crystal, symmetry, system, method, "κC/(κP + κC) at 300 K (phonon BTE, ML potential) [%]", fractional four-phonon scattering rate Γ4/Γ_tot of heat-carrying phonons at 300 K from the Boltzmann transport equation (BTE) using an ML interatomic potential [%], "phonon mean free path at which the normalized cumulative κL reaches 0.5 (BTE with an MLFF, T = 300 K) [nm]", MLIP lattice thermal conductivity in the a direction at 300 K from the phonon BTE [W m-1 K-1], BTE-calculated LTC along the b axis at 300 K using a machine-learning force field (MLFF) [W m-1 K-1], c-axis κ_lat at 300 K from Boltzmann transport with a machine-learned force field [W m-1 K-1]
K3In3Ge12Si8, Pm-3n, temperature: 300, "Boltzmann equation in PET-MAD, on a structure that the potential relaxed and DFT didn't", 6.63, 16.0, 55.5, 2.90, 2.90, 2.90
GaGeP, P3m1, temperature: 300, "Boltzmann equation in PET-MAD, on a structure that the potential relaxed and DFT didn't", 0.00, 9.0, 292.5, 42.37, 42.37, 35.97